Within r²SCAN+D3(BJ), tetragonal Cs2GeCl5I (space group I4mm) is found to have a unit cell volume of 576.4 Å³, a number of atoms in the cell of 18 and a volume per atom of 32.02 Å³.

Within PET-OMat-S (machine-learned potential), NbW4Mo (space group P3m1) is found to have a volume of the conventional unit cell of 98.39 Å³, a number of formula units Z of 1 and a volume per atom of 16.40 Å³.

rhombohedral Hg2Zn3Se5 (space group R3m) was studied in r²SCAN, where its cell volume V (hexagonal axes) equals 760.7 Å³ and its number of formula units Z equals 3.

Within HSE06+D3, orthorhombic SbAsS3 (space group Pnma) is found to have a cell volume V of 431.4 Å³, a number of formula units Z of 4 and a volume per atom of 21.57 Å³.

tetragonal Na2CuSnSe4 (space group I-4) was studied in r²SCAN+rVV10, where its unit-cell volume equals 406.9 Å³, its number of atoms in the cell equals 16 and its volume per atom equals 25.43 Å³.

Within r²SCAN, trigonal Ta2Re2Si (space group P-3m1) is found to have a unit-cell volume of 86.95 Å³, a number of atoms in the cell of 5 and a volume per atom of 17.39 Å³.

Pd (space group Fm-3m) was studied in rSCAN, where its volume of the conventional unit cell (4 atoms) equals 59.68 Å³ and its volume per atom equals 14.92 Å³.

hexagonal PaPuGa6 (space group P-6m2) was studied in r²SCAN, where its unit cell volume equals 154.5 Å³ and its number of formula units Z equals 1.

Within r²SCAN+rVV10, rhombohedral KNpTeSe (space group R3m) is found to have a unit cell volume (hexagonal axes, 12 atoms) of 404.9 Å³.

Within PBE+D3(BJ), trigonal ZrSSe (space group P-3m1) is found to have a unit cell volume (6 atoms) of 134.3 Å³.

hexagonal CdTa3B8 (space group P6/mmm) was studied in r²SCAN-L (remark: doubtful: it relaxed to a cell whose proportions differ from the given one's by over 8%), where its volume of the unit cell (Z = 1) equals 127.4 Å³ and its volume per atom equals 10.62 Å³.

SrCa2LaNi (space group P4/mmm) was studied in MS1, where its unit cell volume (Z = 1) equals 184.6 Å³.

Within r²SCAN, orthorhombic Pt5Ti2Al7 (space group Cmmm) is found to have a unit cell volume of 412.1 Å³ and a number of atoms in the cell of 28.

hexagonal zirconium ditelluride (ZrTe2) (space group P63mc) was studied in rev-vdW-DF2, where its conventional cell volume (6 atoms) equals 183.5 Å³ and its volume per atom equals 30.59 Å³.

Ti2V3Cu (space group R-3m) was studied in DFT-LDA, where its unit cell volume (hexagonal axes) equals 244.7 Å³ and its number of formula units Z equals 3.

Mn3Fe4Co8Ga (space group Pm-3m) was studied in r²SCAN, where its volume of the conventional unit cell equals 183.8 Å³ and its number of formula units Z equals 1.

Within rigid-ion Morse (force field), tetragonal zirconium titanate (ZrTiO4) (space group P-4m2) is found to have a unit-cell volume (6 atoms) of 67.71 Å³.

Within r²SCAN+SOC, Zr12C6AsP2Se3 (space group P-62m) is found to have a unit-cell volume (24 atoms) of 390.5 Å³ and a volume per atom of 16.27 Å³.

orthorhombic LaY2GaO6 (space group Cmc21) was studied in r²SCAN, where its volume of the conventional unit cell (40 atoms) equals 562.8 Å³.

TlSe-type InGaSe2 (space group I4/mcm) was studied in HSE, where its volume of the unit cell equals 420.6 Å³ and its number of atoms in the cell equals 16.

Within vdW-DF3-opt2, rhombohedral K3Ag3Bi2 (space group R-3m) is found to have a unit cell volume (hexagonal axes, Z = 3) of 747.1 Å³.

Within r²SCAN, orthorhombic MgCoGa3 (space group Pnma) is found to have a cell volume of 317.8 Å³ and a number of atoms in the cell of 20.

Within GGA-PBEsol, tetragonal BGaP2 (space group P-4m2) is found to have a unit cell volume (4 atoms) of 61.80 Å³.

Ga2Al3SeI9 (space group P1) was studied in r²SCAN, where its unit cell volume (Z = 1) equals 655.3 Å³.

rhombohedral Cu3MnF6 (space group R-3) was studied in PBE+U, where its cell volume V (hexagonal axes) equals 786.0 Å³, its number of formula units Z equals 6 and its volume per atom equals 13.10 Å³.

Within revPBE, alpha-manganese sulfate is found to have a unit cell volume of 316.3 Å³ and a number of atoms in the cell of 24.

Within DFT-LDA, tetragonal YSc4 (space group I4/m) is found to have a unit cell volume (Z = 2) of 238.3 Å³.

TiMoN2 (space group P63/mmc) was studied in r²SCAN, where its unit-cell volume equals 77.84 Å³ and its number of atoms in the cell equals 8.

triclinic GaSeH (space group P1) was studied in PBEsol+D3, where its cell volume equals 118.2 Å³ and its number of atoms in the cell equals 6.

trigonal Sr2MgSe3 (space group P-3m1) was studied in r²SCAN, where its volume of the conventional unit cell (Z = 1) equals 163.0 Å³.

tetragonal lithium thiogallate (LiGaS2) (space group I-42d) was studied in BEEF-vdW, where its unit cell volume (16 atoms) equals 326.5 Å³.

orthorhombic SrCa3Te2S2 (space group Cmmm) was studied in PET-MAD-S 1.6 (machine-learned potential), where its cell volume equals 464.5 Å³ and its number of atoms in the cell equals 16.